Calculated properties

## Sr3Zn8 [Immm]
DFT-r2SCAN results
absorption cross section per unit volume of a small sphere in water from 400 to 700 nm: 32 μm²/μm³
absorption cross section per unit volume of a small sphere in water from 700 to 1350 nm: 4.0 μm²/μm³

## Ca4RuIn [C2/c]
DFT-r2SCAN results
absorption cross section per unit volume of a small sphere in water from 400 to 700 nm: 26 μm²/μm³
absorption cross section per unit volume of a small sphere in water from 700 to 1350 nm: 5.9 μm²/μm³

## MgTa3Ru4 [I4/mmm]
DFT-r2SCAN results
absorption cross section per unit volume of a small sphere in water from 400 to 700 nm: 7.4 μm²/μm³
absorption cross section per unit volume of a small sphere in water from 700 to 1350 nm: 3.5 μm²/μm³

## Mg3Au4Al2 [C2/m]
DFT-r2SCAN results
absorption cross section per unit volume of a small sphere in water from 400 to 700 nm: 15 μm²/μm³
absorption cross section per unit volume of a small sphere in water from 700 to 1350 nm: 2.7 μm²/μm³